First-principles data

[rev-vdW-DF2] C3F in R-3m, No. 166: total magnetic moment = 0.00 μB per formula unit
[r2SCAN] HgRh(SO4)2 in P-1, No. 2: magnetic moment = 0.00 μB/formula unit
[rev-vdW-DF2] SnTe4 in R-3m: magnetic moment = 0.00 μB/formula unit
[r2SCAN] Na2TiF6 in P-31c, No. 163: total spin moment per formula unit = 0.00 μB
[r2SCANh] BaTiOF4 in C2: magnetic moment = 0.00 μB/formula unit
[PBE] Nb2CoC2 in P4/mbm, No. 127: magnetic moment = 0.21 μB per formula unit
[r2SCAN] CaTc2Ge2 in C2/m, No. 12: magnetic moment per formula unit = 0.00 μB
[rev-vdW-DF2] CaTiBr6 in R3, No. 146: magnetic moment = 0.00 μB per formula unit
[rVV10] Fe4IrCoGe2 in P-4m2 (remark: another spin order may be lower): total spin moment = 9.84 μB/formula unit
[r2SCAN] GeO2 in Cmc21: total magnetization per formula unit = 0.00 μB
[r2SCAN+rVV10] Hg2CdZnSe4 in I-42m, No. 121: magnetic moment per formula unit = 0.00 μB
[optB86b-vdW] Mo3Se4 in R-3m, No. 166 (remark: not the ground state; doubtful: a missing or small moment may come from starting with too little spin, or none): total spin moment = 0.78 μB per formula unit